Computed values

A Ti self-interstitial (Ti_i) in ilmenite TiMgO3 (in the growth environment that most promotes this defect) was studied in r²SCAN with HSE06 band edges (remark: further charges may be stable), where its formation energy with Fermi level at valence band top (charge +3) equals -9.54 eV and its formation energy with Fermi level at valence band top (charge +2) equals -5.79 eV. Within r²SCAN+rVV10, Pu2ScTl3S6 [C2/m, no. 12] is found to have a hole mass (along b) of 27 m_e.